DFT results

With r2SCAN, we obtain for Pt3Si [I4/mcm] a computed bandgap of 0.00 eV.
With r2SCAN+SOC, we obtain for Mo₂IrO₆ [P3̄m1, No. 164] (pressure: 10 GPa) (remark: not the ground state) a magnetic moment per atom of 0.43 μB/atom.
Calculations on PdCuAu₄ [C2/m, No. 12] with r2SCAN yield a worst-axis resistivity scaling figure of merit ρ0 × λ of 11.8 ×10⁻¹⁶ Ω m².
Calculations on NaSrTbCl₆ [P3̄1c, No. 163] with r2SCAN+rVV10 (remark: 4f levels left out) yield a convex hull distance ΔE_hull of 30 meV per atom and a mass density of 3.13 g/cm3.
With r2SCAN, we obtain for LaPd3PtB [P6/mmm] a Vzz(Pd) of -10.4 ×10²¹ V/m², an EFG asymmetry parameter η at the Pd site of 0.99, a modulus of the palladium nuclear quadrupole coupling e²Qq/h of 165 MHz, a highest nuclear quadrupole resonance frequency of palladium of 43.9 MHz, a Vzz(B) of -0.52 ×10²¹ V/m² and an EFG asymmetry parameter η at the B site of 0.00.
Calculations on B2 YZn with r2SCAN yield a nearest-neighbour Y–Zn distance of 3.09 Å.
Calculations on Fe₅Ga₃Ge₂ [Cmcm, No. 63] with r2SCAN yield a density of states at the Fermi level of 0.36 per eV per atom.
Calculations on Cu₄TeSe₅ [I4/m, No. 87] with BEEF-vdW yield a density of electronic states g(E) within roughly 0.2 eV on either side of the Fermi level of 0.573 states/eV per atom.
With HSE06 + spin-orbit coupling, we obtain for hole carriers in Cd₂ZnSe₃ [Imm2, No. 44] a thermoelectric power at 600 K and a carrier density of 1e+18 cm⁻³ of 597 μV K⁻¹, a thermoelectric power at 600 K and a carrier density of 1e+19 cm⁻³ of 401 μV K⁻¹, a thermoelectric power at 600 K and a carrier density of 1e+20 cm⁻³ of 217 μV K⁻¹ and a thermoelectric power at 600 K and a carrier density of 1e+21 cm⁻³ of 88 μV K⁻¹.
Calculations on the Hgᵢ defect in HgZnTe₂ [P4̄m2, No. 115] with r2SCAN+rVV10 with HSE06 band edges (remark: further charges may be stable) yield a ZPL for capture of a valence-band hole (initial charge state 0) of 0.57 eV, a Franck–Condon relaxation energy on hole trapping by the 0 charge state of 0.22 eV, an average vibrational quantum for hole capture by a center of charge 0 of 17 meV, a lower limit on the Huang–Rhys factor for hole capture by a center of charge 0 of 13.4, a classical nonradiative hole-trapping barrier (defect charge 0 before capture) of 0.14 eV and a peak photon energy emitted if hole capture by the 0 charge state is radiative of 0.35 eV.
Calculations on γ-Cu₂V₂O₇ with HSE06 yield a computed smallest direct gap of 3.50 eV.
Calculations on Cs₂Ce₂CdS₆ [C2/m, No. 12] with r2SCAN+rVV10 yield a m*_DOS (electrons) of 24 m_e, a conduction-band effective DOS at 300 K of 3e+21 cm^-3, a spacing of the two lowest CBs of 0.00 eV, a hole eff. mass of 4.2 m_e, a mh* (DOS) of 9.3 m_e and an effective DOS Nv (T = 300 K) of 7.1e+20 cm^-3.
With r2SCAN, we obtain for MoReB₄ [P6̄m2, No. 187] a cell volume per atom of 9.3 Å^3/atom.
Calculations on Y₂OS₂ [P2₁/c, No. 14] with r2SCAN yield a bulk modulus B of 96 GPa.
With r2SCAN, we obtain for RuPS [P2₁/c, No. 14] a bulk modulus B of 185 GPa.
With r2SCAN+rVV10, we obtain for Bi₂CuInO₆ [C2/m, No. 12] a formation energy per atom of -1.26 eV atom⁻¹.
With r2SCAN, we obtain for CaAgBiS₃ [P2₁/m, No. 11] a ΔE(VB1–VB2) of 0.17 eV.
With r2SCAN, we obtain for the Co₂SiO₄(1 0 0) surface [Pnma, No. 62] a surface ionization potential of 4.72 eV.
Calculations on RhPtGaAl [P4mm] with r2SCAN yield a hyperbolic spectral bandwidth Δ(ħω) of 0.00 eV and an average interband ε₂ between 800 and 2500 nm of 26.
With r2SCAN, we obtain for Mg₃ZnSe₄ [P4̄3m, No. 215] a r2SCAN Boltzmann-transport lattice thermal conductivity κl along the best-conducting direction at 300 K of 16.24 W m⁻¹ K⁻¹ and a r2SCAN gain in phonon thermal conductivity at 300 K with all elements monoisotopic of 7.2 %.
Calculations on Be₂Sn₂PAs₃ [C2, No. 5] with WC yield a computed bandgap of 0.68 eV.
With TM, we obtain for NbRu₇ [Fmm2, No. 42] a cell volume per atom of 14.0 Å^3/atom.
With r2SCAN, we obtain for SrRh2B2N [I4/mmm] an imaginary dielectric function ε2 (interband only) at 3 eV of 12 and an imaginary dielectric function ε2 (interband only) at 5 eV of 5.7.
Calculations on AlInGaBAs4 [Pm] (at 1.5 GPa) with PET-OMat-S (machine-learned potential) yield a lowest optical phonon frequency at Γ (imaginary shown as negative) of 54.85 cm⁻¹.